First-principles data

| Formula | Symmetry | Case | Method | Remark | Result |
|---|---|---|---|---|---|
| RhFe2 | No. 227 | - | rSCAN | - | density of states N(E) averaged over approximately E_F ± 0.2 eV 1.033 states/eV per atom; spin polarisation near the Fermi level -74.03 %; maximum spin magnetic moment on a single atom 2.866 μB |
| Pd3Rh | No. 59 | - | PBEsol+SOC | doubtful: the run may have ended in a false, metastable or unconverged electronic or spin state | density of states N(E) averaged over approximately E_F ± 0.2 eV 2.288 states/eV per atom; maximum spin magnetic moment on a single atom 0.001 μB |
| Cu2GeS3 | Imm2 | - | r2SCAN+D3(BJ) | - | density of states N(E) averaged over approximately E_F ± 0.2 eV 0.058 states/eV per atom |
| AgBa2 | No. 140 | using the Ca2Ag cell parameters | rev-vdW-DF2 | - | density of states N(E) averaged over approximately E_F ± 0.2 eV 1.011 states/eV per atom |
| VPd2 | Immm | - | AM05 | - | density of states N(E) averaged over approximately E_F ± 0.2 eV 0.820 states/eV per atom; Fermi-surface average of v_F 4.040 10⁵ m/s |
| AgBa2O4 | No. 139 | - | WC | doubtful: the average over energy may be far from the value at the Fermi level itself, and can even change the other way | density of states N(E) averaged over approximately E_F ± 0.2 eV 0.351 states/eV per atom |
| (110)-oriented AgYCa2 surface | No. 99 | thickness t = 7.7 Å | r2SCAN+SOC | doubtful | density of states N(E) averaged over approximately E_F ± 0.2 eV 1.078 states/eV per atom |
| InCuIrZr | No. 216 | - | WC | - | density of states N(E) averaged over approximately E_F ± 0.2 eV 0.697 states/eV per atom; Fermi-surface average of v_F 3.724 10⁵ m/s |
| RhZn2Ga | P21/m | +0.5% biaxial strain in the (001) plane | DFT (r2SCAN) | - | density of states N(E) averaged over approximately E_F ± 0.2 eV 0.360 states/eV per atom; strain energy 0.465 meV atom⁻¹; half-trace of the in-plane stress tensor (compression negative) 1.211 GPa |
| Ni7Ge | Fm-3m | - | LAK | - | density of states N(E) averaged over approximately E_F ± 0.2 eV 0.832 states/eV per atom; spin polarisation near the Fermi level -60.14 %; maximum spin magnetic moment on a single atom 0.908 μB |
| (101)-oriented Sn2Co2Ca surface | No. 139 | thickness t = 7.8 Å | DFT-PBEsol | - | density of states N(E) averaged over approximately E_F ± 0.2 eV 0.773 states/eV per atom |
| Sr2FeZnO6 | Fm-3m | at 3 GPa | WC | - | density of states N(E) averaged over approximately E_F ± 0.2 eV 0.420 states/eV per atom; spin polarisation near the Fermi level -84.31 %; maximum spin magnetic moment on a single atom 2.334 μB |
| Sn2Au2Sr | No. 129 | - | rMS-RPBEl | doubtful | density of states N(E) averaged over approximately E_F ± 0.2 eV 0.428 states/eV per atom |
| In2ZnAg4 | No. 12 | - | WC | - | density of states N(E) averaged over approximately E_F ± 0.2 eV 0.306 states/eV per atom |
| Pt2Mo-type VNi2 | Immm | +3.6% biaxial strain in the (001) plane, other dimensions held | vdW-DF3-opt1 | - | density of states N(E) averaged over approximately E_F ± 0.2 eV 0.970 states/eV per atom; Fermi-surface average of v_F 3.201 10⁵ m/s |
| Au6Nb2Ta | No. 166 | pressurized to 4 GPa | DFT-PBEsol | - | density of states N(E) averaged over approximately E_F ± 0.2 eV 0.288 states/eV per atom |
| Zr3Ta | No. 25 | - | hybrid DFT (HSE06) | - | density of states N(E) averaged over approximately E_F ± 0.2 eV 0.825 states/eV per atom; Fermi-surface average of v_F 4.292 10⁵ m/s |
| NiPd2Sc3 | No. 123 | -3% [110] uniaxial strain | DFT (LDA) | - | density of states N(E) averaged over approximately E_F ± 0.2 eV 0.646 states/eV per atom; uniaxial stress (+ tensile, − compressive) -3.888 GPa |
| Ga2Al3ZnCa3 | No. 189 | using the Ca3ZnAl3Sn2 cell parameters | optB88-vdW | - | density of states N(E) averaged over approximately E_F ± 0.2 eV 0.499 states/eV per atom |
| Ti5Rh3 | Im-3m | - | HSE12 | - | density of states N(E) averaged over approximately E_F ± 0.2 eV 0.847 states/eV per atom |
| AuPtTi2 | No. 123 | using the Ti2PtPd cell parameters | optB86b-vdW | - | density of states N(E) averaged over approximately E_F ± 0.2 eV 1.152 states/eV per atom; Fermi-surface average of v_F 3.823 10⁵ m/s; maximum spin magnetic moment on a single atom 0.000 μB |
| MoN | No. 194 | - | DFT (r2SCAN) | - | density of states N(E) averaged over approximately E_F ± 0.2 eV 0.361 states/eV per atom |
| VNiGa | P63/mmc | - | DFT (r2SCAN) | - | density of states N(E) averaged over approximately E_F ± 0.2 eV 0.950 states/eV per atom |
| ordered Hf1.5Zr0.5SiTe | No. 156 | - | DFT (r2SCAN) | - | density of states N(E) averaged over approximately E_F ± 0.2 eV 0.249 states/eV per atom; Voigt–Reuss–Hill shear modulus 61.15 GPa; VRH Young's modulus 154.1 GPa; elastic constant C11 159.9 GPa; elastic constant C12 74.71 GPa; elastic constant C13 78.74 GPa |
| HfTaS3Se | No. 156 | - | vdW-DF-cx | - | density of states N(E) averaged over approximately E_F ± 0.2 eV 0.400 states/eV per atom |
| CdRuBa2N | No. 123 | - | DFT (LDA) | - | density of states N(E) averaged over approximately E_F ± 0.2 eV 0.550 states/eV per atom |
| PtAl3 | No. 221 | - | MS-B86bl | - | density of states N(E) averaged over approximately E_F ± 0.2 eV 0.435 states/eV per atom; Fermi-surface average of v_F 6.802 10⁵ m/s |
| CuPtLa2 | No. 38 | biaxial ε_∥ = -3.6%, (100) plane | DFT (r2SCAN) | - | density of states N(E) averaged over approximately E_F ± 0.2 eV 0.837 states/eV per atom; Fermi-surface average of v_F 4.235 10⁵ m/s; strain energy 15.20 meV atom⁻¹; half-trace of the in-plane stress tensor (compression negative) -2.869 GPa |
| (11-20)-oriented WNb2HfN4 surface | No. 187 | thickness t = 7.4 Å | DFT (r2SCAN) | - | density of states N(E) averaged over approximately E_F ± 0.2 eV 0.382 states/eV per atom |
| ZnSi3 | No. 187 | - | BEEF-vdW | - | density of states N(E) averaged over approximately E_F ± 0.2 eV 0.381 states/eV per atom; Fermi-surface average of v_F 11.43 10⁵ m/s; isotropically averaged Drude plasma energy 12.45 eV; Drude ħω_p (ab-plane component) 13.18 eV; unscreened plasma frequency along c 10.83 eV; product of resistivity and electron mean free path, averaged over directions 4.792 10⁻¹⁶ Ω m² |
| Mo2AlN | P63/mmc | +2% biaxial strain in the (11-20) plane, other dimensions held | WC | - | density of states N(E) averaged over approximately E_F ± 0.2 eV 0.727 states/eV per atom |
| FeV2S4 | C2/m | - | rev-vdW-DF2+SOC | - | density of states N(E) averaged over approximately E_F ± 0.2 eV 0.715 states/eV per atom; maximum spin magnetic moment on a single atom 0.573 μB; maximum absolute site-resolved orbital moment m_orb 0.014 μB |